Simulation summary

Formula, Symmetry, Method, Result
MgZrSb2, P-3m1, r²SCAN+rVV10, ε2 at 3 eV excluding the intraband (Drude) term 10; ε2 at 5 eV excluding the intraband (Drude) term 13
HgMnF2, #166, r²SCAN+U+rVV10, ε2 at 3 eV excluding the intraband (Drude) term 5.1; ε2 at 5 eV excluding the intraband (Drude) term 0.83
Zr2Pd9Bi, P4/mmm, r²SCAN, ε2 at 0.5 eV excluding the intraband (Drude) term 31; ε2 at 0.75 eV excluding the intraband (Drude) term 38; ε2 at 1 eV excluding the intraband (Drude) term 27; ε2 at 1.25 eV excluding the intraband (Drude) term 35; ε2 at 1.5 eV excluding the intraband (Drude) term 34; ε2 at 2 eV excluding the intraband (Drude) term 29
Sc5Zn2Ga5, #71, r²SCAN, ε2 at 3 eV excluding the intraband (Drude) term 14; ε2 at 5 eV excluding the intraband (Drude) term 10